DFT results

AlPd2Y in P63/mmc, (0001) slab by RPA, on RPBE's structures → RPA adsorption energy of H -0.56 eV